Calculated properties

When V5CrFe2 in I4/mmm is calculated with r2SCAN, the Curie temperature is 1290 K, the mean field temperature is 1800 K, the Curie Weiss temperature is -3830 K and the magnon bandwidth is 688 meV. We ran r2SCAN on RbAgIrF6 in C2 and found that its Curie temperature is 3.4 K, its mean field temperature is 5.8 K, its Curie Weiss temperature is 5.8 K, its magnon bandwidth is 6.0 meV, its spin wave stiffness is 8.9 meV Å² and its exchange stiffness is 0.02 pJ/m. We ran r2SCAN+U on CuCoV2O7 (copper cobalt vanadium oxide) in P1 and found that its Curie temperature is 38 K, its mean field temperature is 71 K, its Curie Weiss temperature is -48 K, its magnon bandwidth is 38 meV, its spin wave stiffness is 62 meV Å² and its exchange stiffness is 0.38 pJ/m. We ran r2SCAN+U on Cr(SO4)2 in P1 and found that its Curie temperature is 152 K, its mean field temperature is 245 K, its Curie Weiss temperature is 218 K, its magnon bandwidth is 136 meV, its spin wave stiffness is 224 meV Å² and its exchange stiffness is 1.3 pJ/m. When Ca2LaCu2GaO7 in P1 is calculated with r2SCAN, the Curie temperature is 248 K, the mean field temperature is 423 K and the Curie Weiss temperature is -293 K. We ran r2SCAN on the Hf-Nb-Fe compound Hf2NbFe in P4/mmm and found that its Curie temperature is 332 K, its mean field temperature is 454 K and its Curie Weiss temperature is 454 K. When CrSnF4 in C2/c is calculated with r2SCAN+U, the Curie temperature is 11 K, the mean field temperature is 20 K, the Curie Weiss temperature is 20 K, the magnon bandwidth is 4.8 meV, the spin wave stiffness is 5.5 meV Å² and the exchange stiffness is 0.10 pJ/m.